Calculated properties

compound	symmetry	case	method	remark	result	observed
Be2PuLiH8	#147	-	r2SCAN meta-GGA	-	minimum beryllium–hydrogen bond distance d_min 1.41 Å; minimum lithium–hydrogen bond distance d_min 1.90 Å; minimum plutonium–hydrogen bond distance d_min 2.27 Å	-
Co4CuFeSc2C2	#139	-	PBEsol+SOC	-	density of states within about 0.4 eV of the Fermi energy 0.628 states/eV per atom	-
CuV2C	#160	-	r2SCAN meta-GGA	-	300 K lattice-scattering resistivity in the basal plane 62.16 μΩ-cm; phonon contribution to the c-axis resistivity at room temperature 63.20 μΩ-cm; λ 0.930; conduction-electron mean free path at room temperature 1.575 nm	-
ordered Cs2.5Li0.5FeF6	#166	-	r2SCAN+U	-	energy above the hull (EAH) 0.0 meV atom⁻¹; ρ 4.24 g/cm^3	-
cubic SiGe(110)/cubic IrP3(110) stack	-	-	r2SCAN+rVV10 with HSE06 band edges	-	barrier height for holes going from SiGe to IrP3 -0.796 eV; barrier height for electrons going from IrP3 to SiGe -0.484 eV	-
Y4GeCSb	#63	-	r2SCAN meta-GGA	-	ΔE_f -0.88 eV/atom	-
amorphous B0.8Hf0.2O1.6 on monolayer MoTe2	-	-	dielectric-dependent PBE0	a learned potential made the glass; this method failed its lab check	calculated insulator band gap 9.036 eV	-
double perovskite OsNd2LiO6	-	-	r2SCAN meta-GGA	-	compression modulus 123 GPa	-
SrCaCu2O4	I4/mmm	-	r2SCAN shifted to the HSE06 gap	-	calculated absorption onset relative to the band gap 0.81 eV; photon energy hν at the 10 per micron onset of direct absorption 3.10 eV; α_direct at λ = 589 nm 0.00 per μm; ideal solar cell efficiency for a 0.5 μm thick absorber with direct absorption only 2.6 %	-
RbPaS3	Pm-3m	Cl on S's site	r2SCAN+rVV10 with HSE06 band edges	-	transition level ε(+/0) measured from the VBM 1.59 eV; transition level ε(+/0) measured down from the CBM 0.53 eV	-
Hf6ZnAl2	P-62m	-	r2SCAN meta-GGA	-	mean Bader basin volume V_Bader of Hf 19.0 Å3; mean Bader basin volume V_Bader of Zn 21.0 Å3; mean Bader basin volume V_Bader of Al 22.5 Å3	-
Sb2O5 (antimony pentoxide)	#15	-	PET-OMATPES (a learned potential that was trained on r2SCAN), at its own relaxed structure and not DFT's	-	ΔE_f -1.44 eV/atom	formation enthalpy -980.7 kJ/mol, or -1.4521 eV/atom (298 K)
tetragonal CdSnAs2(110)/tetragonal InGaSb2(112) [zincblende (110)] stack, coincidence cell 2	-	-	r2SCAN+rVV10 with HSE06 band edges	not checked against measurements	barrier height for holes going from CdSnAs2 to InGaSb2 -0.52 eV; barrier height for electrons going from InGaSb2 to CdSnAs2 -0.44 eV	-
Ca3In2Bi4	Pnnm	-	r2SCAN+rVV10	-	avg. Bader charge (Ca) 1.40 e; avg. Bader charge (In) 0.31 e; avg. Bader charge (Bi) -1.20 e	-
GaZr	#141	-	r2SCAN meta-GGA	-	one-dimensional rms displacement of Zr atoms at 298 K 0.069 Å; one-dimensional rms displacement of Ga atoms at 298 K 0.072 Å	-
P4ON6	Pnnm	-	r2SCAN meta-GGA	has imaginary modes	lowest phonon frequency ω_min (imaginary shown as negative) -42 cm⁻¹; frequency of the highest phonon mode 1498 cm⁻¹; frequency of the uppermost LO branch as q → 0 1498 cm⁻¹	-
SnSb3Te6	#8	-	r2SCAN+rVV10	-	bare plasma frequency ω_pl 1.90 eV; root-mean-square Fermi velocity 3.84 ×10⁵ m/s; ρλ 56.0 ×10⁻¹⁶ Ω m²; minimum plasma energy ħω_p 1.67 eV; largest principal value of ω_p 2.10 eV; electrical resistivity times electron mean free path (ρ·λ) for transport along the best axis 46.0 ×10⁻¹⁶ Ω m²	-
IrNi2Hf	#123	-	r2SCAN meta-GGA	-	EFG asymmetry parameter η at the Hf site 0.00; V_zz(Ni) 1.54 ×10²¹ V/m²; EFG asymmetry parameter η at the Ni site 0.42	-
Zn5Cu2Rh	#139	-	r2SCAN meta-GGA	-	compression modulus 143 GPa	-
PdPbAg2Br8	#10	-	r2SCAN+rVV10	-	V_zz(Ag) 4.46 ×10²¹ V/m²; EFG asymmetry parameter η at the Ag site 0.43; V_zz(Pb) 18.1 ×10²¹ V/m²; EFG asymmetry parameter η at the Pb site 0.77	-
HfGd2O5	#63	-	r2SCAN meta-GGA	-	phonon free energy F_ph(50 K) 58 meV atom⁻¹; phonon free energy F_ph(100 K) 56 meV atom⁻¹; phonon free energy F_ph(200 K) 45 meV atom⁻¹; phonon free energy F_ph(298 K) 25 meV atom⁻¹; phonon free energy F_ph(600 K) -72 meV atom⁻¹; phonon free energy F_ph(1000 K) -257 meV atom⁻¹	-
CrAuO2	#166	-	HSE06 hybrid DFT	-	largest sphere-integrated Cr moment magnitude 2.50 Bohr magnetons	-
ordered AlSb0.5P0.5	#122	at 300 K	r2SCAN+rVV10	-	median heat-carrier MFP 540 nm; median v_g of heat-carrying phonons 3.0 km s⁻¹; median τ of heat-carrying phonons 180 ps	-
Co2DyGe2	#139	-	r2SCAN meta-GGA	-	phonon free energy F_ph(50 K) 34 meV atom⁻¹; phonon free energy F_ph(100 K) 30 meV atom⁻¹; phonon free energy F_ph(200 K) 13 meV atom⁻¹; phonon free energy F_ph(298 K) -15 meV atom⁻¹; phonon free energy F_ph(600 K) -143 meV atom⁻¹; phonon free energy F_ph(1000 K) -372 meV atom⁻¹	-
InSrIO6	#163	-	r2SCAN meta-GGA	-	ΔE(VB1–VB2) 0.00 eV	-
ordered Cd0.2Hg0.4Zn0.4Te (010)	#160	6.7 Å film	HSE06 hybrid DFT	-	calculated VBM–CBM gap 1.92 eV	-
Ag(001)/thortveitite-type Sc2Si2O7(110) interface	-	-	r2SCAN+rVV10	this method failed a lab check: a work of adhesion's change between two substrates	work of separation W_sep 0.59 J/m^2; W_adh (upper limit 2 × metal surface energy) 0.59 J/m^2; equilibrium wetting angle θ_eq 123 degrees	-
ordered LiTa0.125Nb0.875O3	#146	Va(Ta) center	r2SCAN with HSE06 band edges	further charges may be stable	N_unpaired (q = +3) 2; N_unpaired (q = +2) 1; N_unpaired (q = 0) 1; N_unpaired (q = -5) 0.00	-
Rh9NbTa2	#123	-	r2SCAN meta-GGA	-	Ta 5d orbital occupancy per atom 3.7; occupied Ta 5d band centre relative to E_F -3.37 eV; Nb 4d orbital occupancy per atom 4.0; occupied Nb 4d band centre relative to E_F -3.24 eV; Rh 4d orbital occupancy per atom 8.2; occupied Rh 4d band centre relative to E_F -3.07 eV	-
AmOBr (americium oxybromide)	#129	-	r2SCAN meta-GGA	-	density of states at the Fermi energy 0.31 per eV per atom	-
BaSbO3	#148	-	r2SCAN meta-GGA	-	O 2p orbital occupancy per atom 5.1; occupied O 2p band centre relative to the VBM -3.85 eV	-
Ba2SrGa2	Immm	-	r2SCAN meta-GGA	-	interband imaginary permittivity ε″ at 0.5 eV 16; interband imaginary permittivity ε″ at 0.75 eV 18; interband imaginary permittivity ε″ at 1 eV 19; interband imaginary permittivity ε″ at 1.25 eV 29; interband imaginary permittivity ε″ at 1.5 eV 21; interband imaginary permittivity ε″ at 2 eV 12	-